Computed values

When Ge1 Ir1 (space group Pnma, #62) is calculated with r2SCAN meta-GGA, the cell volume is 125.2 Å³ and the number of formula units Z is 4.
When I1 Na1 (space group Fm-3m, #225) is calculated with r2SCAN+D4, the cell volume is 262.8 Å³ and the number of atoms in the cell is 8.
We ran r2SCAN meta-GGA on Al4 In1 N1 Sb4 (space group R3m, #160) and found that its cell volume (hexagonal axes, 30 atoms) is 796.8 Å³.
When Cu1 F6 Pb1 (space group P-1, #2) is calculated with r2SCAN meta-GGA, the cell volume is 110.4 Å³ and the number of formula units Z is 1.
When ordered Sn<sub>0.8</sub>Ge<sub>0.2</sub>S<sub>2</sub> (space group R-3m, #166) is calculated with r2SCAN+rVV10, the cell volume (hexagonal axes, 90 atoms) is 2641 Å³.
When Ag1 Al2 Mg1 Pt2 Zr3 (space group Amm2, #38) is calculated with DFT (PBEsol), the cell volume is 325.3 Å³ and the number of atoms in the cell is 18.
When B2 ScRu (space group Pm-3m, #221) is calculated with RPBE, the cell volume (2 atoms) is 33.91 Å³.
When Al2 As3 In2 Sb1 (space group Cm, #8) is calculated with DFT (PBEsol), the cell volume is 428.9 Å³ and the number of atoms in the cell is 16.
When Ge2 O5 W1 (space group C2, #5) is calculated with r2SCAN meta-GGA, the cell volume is 258.9 Å³ and the number of formula units Z is 2.
We ran DFT (PBEsol) on O6 Pb1 Sc2 Sn1 (space group P4/mmm, #123) and found that its cell volume is 130.4 Å³, its number of atoms in the cell is 10 and its volume per atom is 13.04 Å³.
When Mg2 Pb3 S2 Se3 (space group Imm2, #44) is calculated with PET-OMat-S (machine-learned potential), the cell volume is 509.0 Å³ and the number of atoms in the cell is 20.
When Ge2 O5 Ra1 (space group Cmce, #64) is calculated with HSE06 hybrid DFT, the cell volume is 822.4 Å³ and the number of formula units Z is 8.
When S4 Sn1 W1 (space group Pmma, #51) is calculated with PBE+D3(BJ), the cell volume is 239.2 Å³, the number of formula units Z is 2 and the volume per atom is 19.93 Å³.
When In1 Rh6 U1 (space group P4/mmm, #123) is calculated with r2SCAN meta-GGA, the cell volume is 123.8 Å³ and the number of atoms in the cell is 8.
We ran r2SCAN meta-GGA on Cd1 Hf1 (space group P4/nmm, #129) and found that its cell volume is 85.10 Å³ and its number of formula units Z is 2.
When Ca1 O6 Sn2 Zn3 (space group P4mm, #99) is calculated with r2SCAN+D3(BJ), the cell volume (Z = 1) is 187.3 Å³.